Computed values

formula; symmetry; system; functional; remark; result
HfZrO4; Pc; F on O's site next to a vacancy of Zr, an ordered alloy; PBE0; "F_O–v_Zr(+1) can rearrange into a lower defect; the host may rearrange around F_O–v_Zr(+1); the host may rearrange around F_O–v_Zr(0); F_O–v_Zr can rearrange into a lower defect"; (+/0) charge transition level above the VBM 1.48 eV
SrCa₂P₂; P3̄m1; substitutional manganese on the calcium site (Mn_{Ca}); r2SCAN+rVV10 with HSE06 band edges; -; "(2+/+) charge transition level above the VBM 0.14 eV; (2+/+) charge transition level below the CBM 2.18 eV; (+/0) charge transition level above the VBM 0.31 eV; (+/0) charge transition level below the CBM 2.01 eV"
glassy O-Hf-Si (16.7 at.% Hf and 16.7 at.% Si, balance O); -; interstitial fluorine atom (Fᵢ), mean over sites; r2SCAN meta-GGA; "the same calculation in HSE06 failed its lab check; a learned potential made the glass"; (0/-) charge transition level above the VBM 0.25 eV
HfZr₃O₈; I4̄2m; oxygen monovacancy (V_{O}), site 8i at 0.25 0.25 0.1; DD-RSH-CAM; further charges may be stable; "(2+/0) charge transition level above the VBM 5.14 eV; (2+/0) charge transition level below the CBM 1.68 eV"
monoclinic HfO2; P21/c; Ba on Hf's site next to Ca on Hf's site; r2SCAN meta-GGA; "the host may rearrange around Ba_Hf–Ca_Hf(+1); a lower state of Ba_Hf–Ca_Hf(+1) may be missing; the host may rearrange around Ba_Hf–Ca_Hf(0)"; (+/0) charge transition level above the VBM 0.22 eV
B1 calcium monoselenide; -; substitutional lanthanum on the calcium site (La_{Ca}); HSE06 hybrid DFT; -; "(+/0) charge transition level above the VBM 2.92 eV; (+/0) charge transition level below the CBM 0.05 eV"
Hf7ZrO16; P-1; Al on Zr's site; HSE06 hybrid DFT; -; "(+/-) charge transition level above the VBM 0.95 eV; (+/-) charge transition level below the CBM 4.63 eV"
potassium bismuth disulfide; R3̄m; substitutional fluorine on the sulfur site (F_{S}); r2SCAN+rVV10 with HSE06 band edges; -; "(+/-) charge transition level above the VBM 1.98 eV; (+/-) charge transition level below the CBM 0.15 eV"